{"formula": "LaIr2Ge2", "sg": "P4/nmm", "xc": "r2SCAN", "unit cell volume [Å³]": 187.0, "number of formula units Z": 2}